HSE06+D3 predicts that GeIn2Na2Se6 [Cc] has a volume of the conventional unit cell of 1188 Å³ and a number of atoms in the cell of 44.

PBEsol gives intermetallic Tl5InBi6 [I4/mmm] a volume of the unit cell (Z = 2) of 709.7 Å³.

GFN1-xTB (tight binding) predicts that CSi [Pmm2] has a cell volume of 135.9 Å³ and a number of formula units Z of 6.

r2SCAN+rVV10 predicts that intermetallic TiTaCr4 [F-43m] has a unit cell volume of 320.0 Å³ and a number of formula units Z of 4.